formula, space group, case, functional, remark, result
Mg3Ag4Ga, I4/mmm, -, r2SCAN meta-GGA, -, K0 77 GPa
SiTe2, Ibam, -1.5% biaxial strain in the (001) plane, DFT-LDA, -, frequency of the lowest Γ-point optical mode (negative values denote imaginary frequencies) 52.57 cm-1
NbPt2, Immm, at 300 K, r2SCAN meta-GGA, -, median mean free path of heat-carrying phonons 15 nm; median velocity of the phonons responsible for heat conduction 2.1 km s⁻¹; median lifetime of heat-carrying phonons 9.7 ps
trigonal SiO2(10-10)/IrF3(01-12), -, -, r2SCAN+rVV10, -, smallest cross-interface atomic separation 1.65 Å
NaSc5Ni4Bi4Te2, P3m1, temperature: 300, HSE06 hybrid DFT, -, "four-phonon scattering fraction for heat-carrying phonons at 300 K (BTE, HSE06) 7.0 %; thermal-conductivity-weighted median phonon mean free path at 300 K from HSE06 BTE calculations 31.8 nm"
AgGe2SbTe4, R-3m, (0001) surface, r2SCAN meta-GGA, -, electron work function 4.1 eV
Cs2LuInI6, P4/mmm, P4/mmm order with 33% unlike pairs, GGA-PBEsol, -, volume per atom 46 Å³ per atom
SrMgZn2Ge2, P-3m1, "-2.4% biaxial strain in the (0001) plane, other dimensions held", r2SCAN meta-GGA, doubtful: two programs disagree under PBEsol, E_strain 15.22 meV per atom
cubic perovskite strontium metasilicate, -, "point defect Zr_Sr, 1 in 8", PBEsol+SOC, "doubtful: the moment doesn't fit the electron count, so bands are partly filled on this k-mesh", net spin magnetisation per cell 1.48 Bohr magnetons; largest on-site spin moment 0.990 Bohr magnetons; largest magnitude of the atomic orbital moment μL 0.106 Bohr magnetons
Nb4TaC5, I4/m, -, GGA-PBEsol, -, frequency of the lowest Γ-point optical mode (negative values denote imaginary frequencies) 154.1 cm-1
IrCoCu2Al6, P3m1, +6.75% shear strain between [0001] and [1-100], r2SCAN meta-GGA, -, average DOS within approximately ±0.2 eV of the Fermi level 0.235 states/eV per atom; E_strain 18.25 meV per atom; shear stress τ 5.746 GPa
CaVSb2O8, Cmmm, -, r2SCAN+U, -, V-site μ_spin magnitude (incl. SOC) 0.80 Bohr magnetons
"Al(110)/La2O2Se(0001), lattice match 4", -, -, r2SCAN+rVV10, this method failed a lab check: work of separation, interfacial work of separation 1.01 J m-2
In6AlGaAs8, Amm2, -, GGA-PBEsol, -, heat of formation -0.2 eV per atom
NaSiON, Pca2_1, -, r2SCAN meta-GGA, -, nearest-neighbour bond length d(Si–O) 1.61 Å; nearest-neighbour bond length d(Si–N) 1.75 Å; nearest-neighbour bond length d(Na–O) 2.28 Å
TiSi2N4, P21/m, -, r2SCAN meta-GGA, -, K0 190 GPa
"CuBr(110)/Ga2AsP(112) [zincblende (110)] interface, lattice match 2", -, -, r2SCAN+rVV10 with dielectric-dependent hybrid r2SCAN band edges, not checked against measurements, valence band discontinuity ΔEv (positive if higher in CuBr) -0.66 eV; conduction band discontinuity ΔEc (positive if higher in CuBr) 0.17 eV
Ba2Ir3O10, C2/m, "(001) surface plane, half a layer of O termination above IrO2", r2SCAN meta-GGA, -, electron work function 4.9 eV
Fe2Ru2CuGa7, C2, (10-1) surface, r2SCAN meta-GGA, -, surface formation energy 1.3 J m-2
Cs2KLaF6, Fm-3m, -, HSE06 hybrid DFT, -, calculated lowest direct band-gap energy E_dir 8.072 eV
Al2ZrO5, Cmcm, +0.5% biaxial strain in the (001) plane, GW (G0W0 from r2SCAN), -, calculated lowest direct band-gap energy E_dir 7.267 eV
NbV2C2, R-3m, -, GGA-PBEsol, -, heat of formation -0.6 eV per atom
Ge3(PO4)F3, P1, -, HSE06 hybrid DFT, -, calculated Eg^dir 5.58 eV; calculated band gap with SOC 5.31 eV
Te (tellurium), Pm-3m, at 1.5 GPa, MS-PBEl, -, average DOS within approximately ±0.2 eV of the Fermi level 0.533 states/eV per atom; average vF 16.41 10⁵ m/s; Drude plasma energy ħω_p averaged over directions 11.15 eV; (ρλ)_avg over directions 6.506 10⁻¹⁶ Ω m²
BaMg2Sb2, P-3m1, -, r2SCAN+rVV10, -, size of the Mg NMR quadrupolar coupling CQ 0.052 MHz; highest NQR transition frequency for Mg 0.016 MHz; principal component of the electric field gradient at the antimony site -0.89 ×10²¹ V/m²; electric field gradient asymmetry η at the antimony nucleus 0.00; size of the Sb NMR quadrupolar coupling CQ 11.7 MHz; highest NQR transition frequency for Sb 3.52 MHz
(XeF2)(IF5), I4/m, -, r2SCAN+rVV10 shifted to the HSE06 gap, -, refractive index perpendicular to the c axis at 589 nm 1.75; nc(589 nm) 1.51
CaBi2Cu2O4Te2, I4/mmm, -, r2SCAN+rVV10, -, nearest-neighbour bond length d(Bi–O) 2.17 Å; nearest-neighbour bond length d(Ca–O) 2.43 Å; nearest-neighbour bond length d(Cu–Te) 2.59 Å
monoclinic HfO2, P21/c, Lu on Hf's site next to interstitial F, PBE0, Lu_Hf–F_i(0) can rearrange into a lower defect; the host may rearrange around Lu_Hf–F_i(0); Lu_Hf–F_i can rearrange into a lower defect; F_i(+1) can rearrange into a lower defect; F_i can rearrange into a lower defect, "Eb ((Lu_Hf-F_i)^× from Lu_Hf′ + F_i^•, energy cost of separating the pair) 0.79 eV"
C6H6ClN (chloroaniline), Pnma, -, r2SCAN+rVV10, -, size of the Cl NMR quadrupolar coupling CQ 67.2 MHz; highest NQR transition frequency for Cl 33.6 MHz
Hf2ZrNi2, P4/mbm, -, r2SCAN meta-GGA, -, width of the hyperbolic region 0.00 eV; interband ε2 averaged over 800–2500 nm 56
AgZn2BO4, I-42m, -, "HSE06 with spin-orbit coupling where it matters, over all directions", -, electron band mass 0.34 m0
Mg2Zr2Pt3, R3m, -, r2SCAN meta-GGA, -, "ħω_p 1.44 eV; vF,rms 3.65 ×10⁵ m/s; λ × ρ0 89.5 ×10⁻¹⁶ Ω m²; plasma frequency along the direction where it is lowest 1.40 eV; maximum plasma energy ħω_p 1.52 eV; ρλ along the most favorable axis 80.9 ×10⁻¹⁶ Ω m²"